Calculated properties

crystal & symmetry & theory & remark & result \\
\hline
tetragonal Bi$_{2}$LaNi & P4/nmm & rev-vdW-DF2 & - & volume of the unit cell (8 atoms) 207.3 Å³ \\
AlN & P63/mmc & rVV10 & - & volume of the unit cell (4 atoms) 63.01 Å³; volume per atom 15.75 Å³ \\
monoclinic GeNaSe$_{2}$ & P2/m & r2SCAN+rVV10 & - & volume of the unit cell (Z = 2) 207.5 Å³; volume per atom 25.94 Å³ \\
monoclinic MgRb$_{2}$Te$_{6}$Zr$_{2}$ & C2/m & r2SCAN+rVV10 & - & volume of the unit cell 788.5 Å³; number of atoms in the cell 22 \\
chalcopyrite As$_{2}$GeMg & - & DFT (LDA) & - & volume of the unit cell 383.6 Å³; number of atoms in the cell 16 \\
orthorhombic CH$_{4}$N$_{2}$Se & Pnma & PET-OMat-S+D3(BJ) (machine-learned potential) & - & volume of the unit cell (Z = 4) 365.4 Å³ \\
rhombohedral Ga$_{3}$InP$_{3}$Sb & R3m & r2SCAN+SOC & - & volume of the unit cell (hexagonal axes) 568.3 Å³; number of formula units Z 3 \\
monoclinic Pb$_{5}$S$_{3}$Se$_{2}$ & C2/m & r2SCAN+rVV10 & - & volume of the unit cell 543.2 Å³; number of atoms in the cell 20 \\
indium gallium aluminum oxide (In2GaAlO6) & R3 & SevenNet-0 (machine-learned potential) & - & volume of the unit cell (hexagonal axes, 30 atoms) 331.9 Å³ \\
monoclinic MoO$_{3}$·H$_{2}$O & Cm & r2SCAN+U+rVV10 & - & volume of the unit cell (Z = 2) 150.1 Å³ \\
InGa3Se4 & P3m1 & PET-OMAD-S+D3(BJ) (machine-learned potential) & - & volume of the unit cell 191.5 Å³; number of atoms in the cell 8; volume per atom 23.94 Å³ \\
rhombohedral Al$_{2}$GaO$_{6}$Sc & R3 & PET-MAD-S 1.6+D3(BJ) (machine-learned potential) & - & volume of the unit cell (hexagonal axes, 30 atoms) 284.4 Å³ \\
In2BP3 & I-4m2 & DFT (r2SCAN) & - & volume of the unit cell (Z = 2) 244.8 Å³ \\
orthorhombic Ga$_{2}$O$_{6}$PtW & Cmmm & DFT (r2SCAN) & - & volume of the unit cell (20 atoms) 206.8 Å³; volume per atom 10.34 Å³ \\
tetragonal CdH$_{6}$Sr$_{2}$ & I4/mmm & SCAN+rVV10 & - & volume of the unit cell (18 atoms) 228.4 Å³; volume per atom 12.69 Å³ \\
BaAsO3 & Fm-3m & DFT (LDA) & - & volume of the unit cell 504.1 Å³; number of atoms in the cell 40 \\
trigonal Bi$_{2}$Br$_{9}$Cs$_{3}$ & P$\bar{3}$m1 & DFT (LDA) & - & volume of the unit cell 490.8 Å³; number of formula units Z 1 \\
Sn2SiGeO8 & Pmmm & DFT-PBEsol & - & volume of the unit cell 126.1 Å³; number of formula units Z 1; volume per atom 10.51 Å³ \\
Ca2BiVO6 & I4/m & DFT-PBE & - & volume of the unit cell (20 atoms) 267.8 Å³; volume per atom 13.39 Å³ \\
orthorhombic GeSiSn$_{3}$ & Imm2 & DFT-PBEsol & - & volume of the unit cell 573.1 Å³; number of atoms in the cell 20 \\
trigonal Ge$_{3}$Si$_{5}$ & P3m1 & MACE-MPA-0 (machine-learned potential) & - & volume of the unit cell (8 atoms) 172.5 Å³; volume per atom 21.57 Å³ \\
trigonal AlCu$_{2}$O$_{4}$Sc & P$\bar{3}$m1 & LDA+U & - & volume of the unit cell (8 atoms) 87.55 Å³; volume per atom 10.94 Å³ \\
Sr2H2(BH4)I & R3m & DFT (r2SCAN) & - & volume of the unit cell (hexagonal axes) 534.3 Å³; number of formula units Z 3 \\
tetragonal Ce$_{2}$CuGa$_{3}$Pd$_{4}$ & P$\bar{4}$m2 & DFT (r2SCAN) & doubtful & volume of the unit cell 188.6 Å³; number of formula units Z 1 \\
Pt3TeS3Se2 & Cm & r2SCAN+D3(BJ) & - & volume of the unit cell (Z = 2) 361.8 Å³ \\
monoclinic Ba$_{2}$O$_{7}$Si$_{2}$Zn & C2/c & DFT (LDA) & - & volume of the unit cell 679.7 Å³; number of formula units Z 4 \\
Ba2PtIn6 & P-3m1 & DFT (r2SCAN) & - & volume of the unit cell (Z = 1) 256.3 Å³ \\
Zn3Se2S & I-4m2 & DFT (r2SCAN) & - & volume of the unit cell 257.5 Å³; number of atoms in the cell 12 \\
LaY3Sb2Se2 & Pm & DFT (r2SCAN) & - & volume of the unit cell 225.0 Å³; number of atoms in the cell 8 \\
Tl3AsSe2S & Cm & DFT (r2SCAN) & - & volume of the unit cell 411.2 Å³; number of formula units Z 2 \\
Al2SSe2 & C2/m & PET-OMAD-S+D3(BJ) (machine-learned potential) & - & volume of the unit cell (Z = 4) 423.7 Å³ \\
orthorhombic AlAsIn$_{3}$Sb$_{3}$ & Pmm2 & vdW-DF3-opt1 & - & volume of the unit cell 253.4 Å³; number of atoms in the cell 8 \\